Simulation summary

r²SCAN gives Hf3Co2Ir in P4/mmm an unscreened Drude plasma energy of 4.28 eV, a lowest principal unscreened plasma frequency of 3.07 eV, a lowest plasmon excitation energy of 15.89 eV, a solar absorptance of an opaque sample of 49 %, a daylight transmittance of a 10 nm film of 30 % and a width of the hyperbolic region of 0.00 eV. r²SCAN predicts that AlMgLa in P6₃mc, no. 186 has an unscreened Drude plasma energy of 1.55 eV, a lowest principal unscreened plasma frequency of 1.02 eV, a lowest plasmon excitation energy of 11.42 eV, a solar absorptance of an opaque sample of 44 %, a daylight transmittance of a 10 nm film of 20 % and a width of the hyperbolic region of 0.00 eV.